Computed values

We ran DFT (r2SCAN) on Al₄NbPt₅ (space group Pmmm, no. 47) and found that its intraband plasma frequency is 5.89 eV, its root mean square (RMS) electron velocity on the Fermi surface is 7.06 ×10⁵ m/s, its λ × ρ0 is 11.2 ×10⁻¹⁶ Ω m², its ħω_p,min is 4.95 eV, its highest plasma frequency ωp in any direction is 7.30 eV and its figure of merit ρλ along the optimal transport axis is 7.64 ×10⁻¹⁶ Ω m².
When VRhPt2 (space group Amm2) is calculated with DFT (r2SCAN), the intraband plasma frequency is 3.12 eV, the root mean square (RMS) electron velocity on the Fermi surface is 2.63 ×10⁵ m/s, the λ × ρ0 is 15.0 ×10⁻¹⁶ Ω m², the ħω_p,min is 2.59 eV, the highest plasma frequency ωp in any direction is 3.41 eV and the figure of merit ρλ along the optimal transport axis is 13.1 ×10⁻¹⁶ Ω m².
We ran DFT (r2SCAN) on CuIn₆Sr (space group P4/mmm, no. 123) and found that its intraband plasma frequency is 4.77 eV, its root mean square (RMS) electron velocity on the Fermi surface is 9.44 ×10⁵ m/s, its λ × ρ0 is 21.6 ×10⁻¹⁶ Ω m², its ħω_p,min is 3.92 eV, its highest plasma frequency ωp in any direction is 5.15 eV and its figure of merit ρλ along the optimal transport axis is 19.0 ×10⁻¹⁶ Ω m².
We ran DFT (r2SCAN) on CuIrRh (space group P4/nmm, no. 129) and found that its intraband plasma frequency is 6.69 eV, its root mean square (RMS) electron velocity on the Fermi surface is 5.23 ×10⁵ m/s, its λ × ρ0 is 6.12 ×10⁻¹⁶ Ω m², its ħω_p,min is 5.38 eV, its highest plasma frequency ωp in any direction is 7.26 eV and its figure of merit ρλ along the optimal transport axis is 5.10 ×10⁻¹⁶ Ω m².
When B₂Fe₅Ta₂V (space group P4/mbm, no. 127) is calculated with DFT (r2SCAN), the intraband plasma frequency is 2.56 eV, the root mean square (RMS) electron velocity on the Fermi surface is 2.89 ×10⁵ m/s, the λ × ρ0 is 24.3 ×10⁻¹⁶ Ω m², the ħω_p,min is 1.15 eV, the highest plasma frequency ωp in any direction is 4.13 eV and the figure of merit ρλ along the optimal transport axis is 9.99 ×10⁻¹⁶ Ω m².
We ran r2SCAN+rVV10 on As₃Ca₃Sr₂ (space group P6₃/mcm, no. 193) and found that its intraband plasma frequency is 0.84 eV, its root mean square (RMS) electron velocity on the Fermi surface is 2.90 ×10⁵ m/s, its λ × ρ0 is 210 ×10⁻¹⁶ Ω m², its ħω_p,min is 0.57 eV, its highest plasma frequency ωp in any direction is 1.21 eV and its figure of merit ρλ along the optimal transport axis is 109 ×10⁻¹⁶ Ω m².
We ran DFT (r2SCAN) on AgAuZr (space group P2₁/m, no. 11) and found that its intraband plasma frequency is 2.59 eV, its root mean square (RMS) electron velocity on the Fermi surface is 4.11 ×10⁵ m/s, its λ × ρ0 is 32.1 ×10⁻¹⁶ Ω m², its ħω_p,min is 1.35 eV, its highest plasma frequency ωp in any direction is 3.68 eV and its figure of merit ρλ along the optimal transport axis is 16.5 ×10⁻¹⁶ Ω m².
We ran DFT (r2SCAN) on Au₄IrSc₅ (space group P4/mmm, no. 123) and found that its intraband plasma frequency is 5.25 eV, its root mean square (RMS) electron velocity on the Fermi surface is 5.73 ×10⁵ m/s, its λ × ρ0 is 10.7 ×10⁻¹⁶ Ω m², its ħω_p,min is 4.50 eV, its highest plasma frequency ωp in any direction is 5.59 eV and its figure of merit ρλ along the optimal transport axis is 9.48 ×10⁻¹⁶ Ω m².
When AsB₂Ni₆ (space group Immm, no. 71) is calculated with DFT (r2SCAN), the intraband plasma frequency is 3.33 eV, the root mean square (RMS) electron velocity on the Fermi surface is 2.84 ×10⁵ m/s, the λ × ρ0 is 13.7 ×10⁻¹⁶ Ω m², the ħω_p,min is 2.99 eV, the highest plasma frequency ωp in any direction is 3.63 eV and the figure of merit ρλ along the optimal transport axis is 11.6 ×10⁻¹⁶ Ω m².
When Eu₂Mo₂O₇ (space group R3̄m, no. 166) is calculated with r2SCAN+U, the intraband plasma frequency is 0.31 eV, the root mean square (RMS) electron velocity on the Fermi surface is 0.24 ×10⁵ m/s, the λ × ρ0 is 134 ×10⁻¹⁶ Ω m², the ħω_p,min is 0.30 eV, the highest plasma frequency ωp in any direction is 0.32 eV and the figure of merit ρλ along the optimal transport axis is 129 ×10⁻¹⁶ Ω m².
We ran r2SCAN+rVV10 on AuNb₂S₆ (space group C2/m, no. 12) and found that its intraband plasma frequency is 2.12 eV, its root mean square (RMS) electron velocity on the Fermi surface is 3.92 ×10⁵ m/s, its λ × ρ0 is 48.1 ×10⁻¹⁶ Ω m², its ħω_p,min is 0.55 eV, its highest plasma frequency ωp in any direction is 3.44 eV and its figure of merit ρλ along the optimal transport axis is 18.9 ×10⁻¹⁶ Ω m².
We ran DFT (r2SCAN) on Ca₃Y (space group P6̄m2, no. 187) and found that its intraband plasma frequency is 1.57 eV, its root mean square (RMS) electron velocity on the Fermi surface is 2.72 ×10⁵ m/s, its λ × ρ0 is 58.2 ×10⁻¹⁶ Ω m², its ħω_p,min is 1.05 eV, its highest plasma frequency ωp in any direction is 1.77 eV and its figure of merit ρλ along the optimal transport axis is 46.0 ×10⁻¹⁶ Ω m².